[r2SCAN+rVV10] PbGeTe2 (R3m): volume = 30 Å³/atom